| Formula | Symmetry | Method | Interband ε2 (3 eV) | Interband ε2 (5 eV) |
|---|---|---|---|---|
| rhombohedral Ba3Rh7Zn2 | R-3m | r2SCAN | 12 | 6.6 |